| Compound | Symmetry | Functional | Remark | Energy of mixing ΔE_mix (reference states: Ta₂Ni and Nb₂Ni, both in space group I4/mcm) [meV atom⁻¹] |
|---|---|---|---|---|
| TaNb3Ni2 | Fmm2 | LDA | doubtful: it includes the strain energy of another functional's geometry | 0.555 |